DFT results

crystal & space group & functional & result \\
\hline
Bi3Sb2Te4I & R3m & r²SCAN+D4 & cell volume (hexagonal axes) 1069 Å³; number of formula units Z 3 \\
Hg₃Bi₂S₂Cl₈ & C2/m, monoclinic & PBE+D3 & unit cell volume 823.5 Å³; number of formula units Z 2; volume per atom 27.45 Å³ \\
BaTlSe₆I & P6̄m2, hexagonal & r²SCAN & cell volume V 329.2 Å³; number of atoms in the cell 9 \\
CoAgSn2 & P-3m1 & r²SCAN+rVV10 & unit cell volume (Z = 1) 77.28 Å³; volume per atom 19.32 Å³ \\
Ga₂Si₃O₉ & P1̄, triclinic & r²SCAN & volume of the unit cell 238.8 Å³; number of formula units Z 2 \\
RhC₆N₆H₃ & P3̄1m, trigonal & r²SCAN & cell volume V 218.0 Å³; number of formula units Z 1; volume per atom 13.63 Å³ \\
indium scandium oxide InSc₃O₆ & R3, rhombohedral & r²SCAN & unit cell volume (hexagonal axes) 358.6 Å³; number of atoms in the cell 30; volume per atom 11.95 Å³ \\
strontium calcium sulfide SrCaS₄ & C2/m, monoclinic & MACE-MPA-0 (machine-learned potential) & unit cell volume (12 atoms) 306.1 Å³; volume per atom 25.51 Å³ \\
LiSrBO₃ & P2₁/c, monoclinic & optB88-vdW & cell volume 282.7 Å³; number of formula units Z 4; volume per atom 11.78 Å³ \\
hafnium platinum antimonide Hf₃Pt₃Sb₄ & I4̄3d, cubic & HSEsol & volume of the unit cell 805.6 Å³; number of atoms in the cell 40 \\
hexagonal close-packed Nb & - & revPBE & unit-cell volume 37.85 Å³; number of atoms in the cell 2 \\
intermetallic Ca₂Au₄AgSn₃ & P4̄m2, tetragonal & PBEsol & unit cell volume 228.5 Å³; number of formula units Z 1 \\
NaCaLaZn3O6 & P212121 & r²SCAN & unit cell volume (Z = 4) 599.0 Å³ \\
cesium cobalt selenide Cs₂CoSe₂ & Ibam, orthorhombic & r²SCAN+rVV10 & unit cell volume (20 atoms) 685.0 Å³ \\
AlB2-type YB2 & P6/mmm & r²SCAN & unit cell volume 36.44 Å³; number of formula units Z 1; volume per atom 12.15 Å³ \\
cadmium nickel oxide CdNi₂O₄ & Fd3̄m, cubic & PBEsol & volume of the conventional unit cell (56 atoms) 602.7 Å³ \\
MnSi₂CN₂ & P6₃mc, hexagonal & r²SCAN & volume of the conventional unit cell 380.9 Å³; number of formula units Z 6 \\
AlBP2 & P-6m2 & PBE+D3(BJ) & unit cell volume 78.03 Å³; number of formula units Z 1; volume per atom 19.51 Å³ \\
intermetallic SrCa₂Mg & P4mm, tetragonal & r²SCAN & volume of the conventional unit cell 161.4 Å³; number of formula units Z 1 \\
potassium manganese bromide K₂MnBr₅ & I4mm, tetragonal & r²SCAN+U+rVV10 & unit cell volume 527.5 Å³; number of formula units Z 2; volume per atom 32.97 Å³ \\
lutetium bismuth oxide LuBiO₃ & R3c, rhombohedral & PBEsol & unit-cell volume (hexagonal axes) 445.6 Å³; number of formula units Z 6; volume per atom 14.85 Å³ \\
KCu4AsS4 & P21 & BEEF-vdW & cell volume V (Z = 2) 414.6 Å³; volume per atom 20.73 Å³ \\
strontium thorium fluoride SrThF₆ & Fm3̄m, cubic & r²SCAN & volume of the unit cell 807.2 Å³; number of formula units Z 4 \\
In₂PSb & P4̄m2, tetragonal & MACE-MPA-0 (machine-learned potential) & unit cell volume 124.8 Å³; number of atoms in the cell 4 \\